DFT results

MgVO3 (Cmcm), V 2p3/2 core level / r2SCAN+U / core-electron binding energy (CEBE) measured from the VB top: 517.14 eV
Ba3Lu4O9 (No. 146), Ba 3d5/2 photoelectron line / HSE06 hybrid DFT / core-electron binding energy (CEBE) measured from the VB top: 773.65 eV
K2TiO3 (potassium metatitanate) (No. 63), Ti 2p3/2 photoelectron line / HSE06 hybrid DFT / core-electron binding energy (CEBE) measured from the VB top: 454.52 eV
Ba3TiO5 (No. 140), O 1s photoelectron line / HSE06 hybrid DFT / core-electron binding energy (CEBE) measured from the VB top: 527.05 eV
SnGeTe2 (No. 6), Ge 3d5/2 photoelectron line / HSE06 hybrid DFT / core-electron binding energy (CEBE) measured from the VB top: 29.68 eV
anatase titanium dioxide (No. 141), O 1s photoelectron line / HSE06 hybrid DFT / core-electron binding energy (CEBE) measured from the VB top: 526.25 eV
GaP (gallium phosphide), Ga 2p3/2 photoelectron line / HSE06 hybrid DFT / core-electron binding energy (CEBE) measured from the VB top: 1113.49 eV
2H-BaNiO3 (P63/mmc), Ba 3d core level, reference: barium, in space group 229 / r2SCAN meta-GGA / core-electron binding energy (CEBE) measured from the VB top: 778.27 eV / binding energy shift ΔE_B: -2.23 eV / initial-state contribution to the core-level shift: -4.03 eV / core-level shift due to final-state effects: 1.80 eV